Calculated properties

compound; symmetry; functional; result
Ag1 Br1 Cl6 Sb1; C2, monoclinic; r2SCAN+rVV10; cell volume V (18 atoms) 536.9 Å³
Al1 O2 Sb1; C2/m, monoclinic; MACE-MPA-0 (machine-learned potential); cell volume (8 atoms) 103.5 Å³